| Compound | Space group | Theory | Result |
|---|---|---|---|
| MnFeZnN | R3m | r2SCAN | interband ε2 (3 eV) 13; interband ε2 (5 eV) 7.6 |
| orthorhombic YInGe | Cmcm, orthorhombic | r2SCAN | interband ε2 (0.5 eV) 41; interband ε2 (0.75 eV) 40; interband ε2 (1 eV) 32; interband ε2 (1.25 eV) 30; interband ε2 (1.5 eV) 33; interband ε2 (2 eV) 27 |
| tetragonal LaScPd6 | P4/mmm, tetragonal | r2SCAN | interband ε2 (0.5 eV) 30; interband ε2 (0.75 eV) 7.0; interband ε2 (1 eV) 3.1; interband ε2 (1.25 eV) 3.2; interband ε2 (1.5 eV) 12; interband ε2 (2 eV) 21 |
| La2GeSe | Pmmn | r²SCAN+rVV10 | interband ε2 (0.5 eV) 22; interband ε2 (0.75 eV) 17; interband ε2 (1 eV) 15; interband ε2 (1.25 eV) 12; interband ε2 (1.5 eV) 11; interband ε2 (2 eV) 8.7 |
| orthorhombic MgAuZn4 | Cmcm, orthorhombic | r2SCAN | interband ε2 (3 eV) 8.4; interband ε2 (5 eV) 2.5 |
| rhombohedral Sn4Te3S | R-3m, rhombohedral | r²SCAN+rVV10 | interband ε2 (3 eV) 17; interband ε2 (5 eV) 2.9 |
| TaCrB4 | P6/mmm | r2SCAN | interband ε2 (0.5 eV) 47; interband ε2 (0.75 eV) 53; interband ε2 (1 eV) 50; interband ε2 (1.25 eV) 44; interband ε2 (1.5 eV) 34; interband ε2 (2 eV) 26 |
| orthorhombic YbRhAl | Pnma, orthorhombic | r2SCAN | interband ε2 (3 eV) 14; interband ε2 (5 eV) 5.1 |
| hexagonal Ti6GaP2 | P-62m, hexagonal | r2SCAN | interband ε2 (0.5 eV) 43; interband ε2 (0.75 eV) 38; interband ε2 (1 eV) 37; interband ε2 (1.25 eV) 41; interband ε2 (1.5 eV) 35; interband ε2 (2 eV) 22 |
| tetragonal Ba2TaNb4O9 | P4/mmm, tetragonal | r2SCAN | interband ε2 (0.5 eV) 0.96; interband ε2 (0.75 eV) 2.8; interband ε2 (1 eV) 6.0; interband ε2 (1.25 eV) 13; interband ε2 (1.5 eV) 13; interband ε2 (2 eV) 8.2 |
| monoclinic Pd3Cu7 | C2/m, monoclinic | r2SCAN | interband ε2 (3 eV) 9.8; interband ε2 (5 eV) 5.4 |
| monoclinic Ca2Os2Ge2C | C2/m, monoclinic | r2SCAN | interband ε2 (0.5 eV) 17; interband ε2 (0.75 eV) 23; interband ε2 (1 eV) 16; interband ε2 (1.25 eV) 13; interband ε2 (1.5 eV) 14; interband ε2 (2 eV) 9.8 |